First-principles data

- Ba-Mg-Sc-Bi compound Ba2Mg2ScBi4 (space group C2/m): MACE-MPA-0 (machine-learned potential) volume of the conventional unit cell 603.4 Å³, number of formula units Z 2